When antimonene monolayer in contact with Sc (10-10) is calculated with r2SCAN+rVV10 with HSE06 band edges (remark: the sheet didn't stay whole; this method failed a lab check: a barrier's change between two contacts, against spectra), the Ec − EF at the interface is 1.351 eV and the EF − Ev at the interface is 0.118 eV.
We ran r2SCAN+rVV10 with HSE06 band edges on the hexagonal Be (0001)/tetragonal ZnCN2 (110) interface, lattice match 2 (remark: this method failed a lab check: a barrier's change between two metals on one substrate) and found that its Ec − EF at the interface is 2.93 eV and its EF − Ev at the interface is 1.99 eV.
We ran r2SCAN+rVV10 with HSE06 band edges on the hexagonal MoP (10-11)/B1 CdO (100) interface, lattice match 2 (remark: this method failed a lab check: a barrier's change between two metals on one substrate) and found that its Ec − EF at the interface is -1.14 eV and its EF − Ev at the interface is 2.02 eV.
We ran r2SCAN with hybrid band edges on amorphous Al0.8Ta0.2O1.7 on Ge (remark: a learned potential made the glass; this method failed its lab check) and found that its electron injection barrier is 2.494 eV and its hole injection barrier is 3.984 eV.